- Ca2Zr3O8 (space group C2/m): DFT-r2SCAN calculated band gap 4.33 eV
- Zn3FeCr8S16 (space group R3m, No. 160), T/K = 600: DFT-r2SCAN lattice thermal conductivity 6.8 W/(m K), isotopically pure lattice thermal conductivity 6.9 W/(m K), lattice thermal conductivity in 100 nm grains 4.1 W/(m K), lattice thermal diffusivity 3.0 mm²/s, isochoric heat capacity 2.25 MJ/(m³ K), heat capacity weighted anharmonic linewidth percent of frequency 1.5
- D023 HfAl3 (space group I4/mmm, No. 139), (116) slab: DFT-r2SCAN surface energy 1.66 J/m2
- Se2S (space group C2): DFT-r2SCAN refractive indices for light polarised (along b) 2.489, refractive indices for light polarised (along a) 2.678, refractive indices for light polarised (along c) 3.341
- FeO3 (space group C2/m): r²SCAN+U with spin-orbit coupling canting angle 1.34 °, weak moment per magnetic atom 0.112 μB
- CaMgNi2Ge2 (space group P-3m1, No. 164): DFT-r2SCAN width of hyperbolic range 0.09 eV, mean interband ε2 from 800 to 2500 nm 23
- Ca2VPt4Ge3 (space group P-4m2): DFT-r2SCAN magnetic moment 0.00 μB/atom
- Sr3HfRuO7 (space group I4mm, No. 107): DFT-r2SCAN nearest neighbours (Ru–O) 1.99 Å, nearest neighbours (Hf–O) 2.01 Å, nearest neighbours (Sr–O) 2.41 Å